Calculated properties

Crystal	Space group	Case	Functional	Remark	Result
AgMoO₆P	P2₁/c, No. 14	Cr(Mo) defect, on the 4e position, fractional coordinates 0.14, 0.1, 0.89	r2SCAN with HSE06 band edges	further charges may be stable	transition level above valence band (0/-1) 1.67 eV; transition level below conduction band (0/-1) 1.69 eV; transition level above valence band (-1/-2) 3.09 eV; transition level below conduction band (-1/-2) 0.27 eV
AlMg₃	Fm-3m, No. 225	-	r²SCAN	-	lowest optical phonon at the zone centre (negative if imaginary) 174.6 cm⁻¹
In₂AgSc	P4/mmm, No. 123	-	r²SCAN	-	states at the Fermi level per eV per atom of its element (Sc 3d) 1.19; states at the Fermi level per eV per atom of its element (Ag 4d) 0.10; states at the Fermi level per eV per atom of its element (In 5s) 0.050; states at the Fermi level per eV per atom of its element (In 5p) 0.36
Ti₂YS₄I	P4/mmm, No. 123	(101) facet, film thickness 4.1 Å	r²SCAN	-	density of states within about 0.2 eV of the Fermi level 0.842 states/eV per atom